With r2SCAN+SOC, we obtain for negative charge carriers (e⁻) in Ag2SnTeSe2 (Cmc21) (remark: The undoped crystal's own electrons and holes change the coefficient by 10 μV/K or more up to 10¹⁸ per cm³ at 600 K and up to 10¹⁹ at 900 K, and the second set's often at heavier doping and lower temperature too. Those values hang on the gap, and on giving electrons and holes the same relaxation time. r2SCAN usually makes a gap too narrow. HSE06 gives these bands a gap of 0.63 eV) a Seebeck coefficient at 900 K and a carrier concentration of 1e+18 cm⁻³ of -115 μV/K, a Seebeck coefficient at 900 K and a carrier concentration of 1e+19 cm⁻³ of -131 μV/K and a Seebeck coefficient at 900 K and a carrier concentration of 1e+20 cm⁻³ of -92 μV/K. Calculations on holes in the valence band of AgRhSe2 (R-3m) with r2SCAN+SOC (remark: The undoped crystal's own electrons and holes change the coefficient by 10 μV/K or more up to 10¹⁸ per cm³ at 300 K, up to 10²⁰ at 600 K and up to 10²⁰ at 900 K, and the second set's often at heavier doping and lower temperature too. Those values, of which some even have their sign reversed, hang on the gap, and on giving electrons and holes the same relaxation time. r2SCAN usually makes a gap too narrow. HSE06 gives these bands a gap of 0.70 eV) yield a Seebeck coefficient at 900 K and a carrier concentration of 1e+18 cm⁻³ of -228 μV/K, a Seebeck coefficient at 900 K and a carrier concentration of 1e+19 cm⁻³ of -212 μV/K, a Seebeck coefficient at 900 K and a carrier concentration of 1e+20 cm⁻³ of 66 μV/K and a Seebeck coefficient at 900 K and a carrier concentration of 1e+21 cm⁻³ of 171 μV/K. Calculations on holes in the valence band of Cs2Al2O(AsO4)2 (P-1) with HSE06+SOC (remark: The holes are so heavy that they may hop rather than move in bands, which the calculation assumes) yield a Seebeck coefficient at 900 K and a carrier concentration of 1e+18 cm⁻³ of 877 μV/K, a Seebeck coefficient at 900 K and a carrier concentration of 1e+19 cm⁻³ of 679 μV/K, a Seebeck coefficient at 900 K and a carrier concentration of 1e+20 cm⁻³ of 480 μV/K and a Seebeck coefficient at 900 K and a carrier concentration of 1e+21 cm⁻³ of 283 μV/K. With r2SCAN+SOC, we obtain for holes in Cd3ZnTe4 (P-43m) a Seebeck coefficient at 900 K and a carrier concentration of 1e+18 cm⁻³ of 623 μV/K, a Seebeck coefficient at 900 K and a carrier concentration of 1e+19 cm⁻³ of 430 μV/K, a Seebeck coefficient at 900 K and a carrier concentration of 1e+20 cm⁻³ of 239 μV/K and a Seebeck coefficient at 900 K and a carrier concentration of 1e+21 cm⁻³ of 95 μV/K.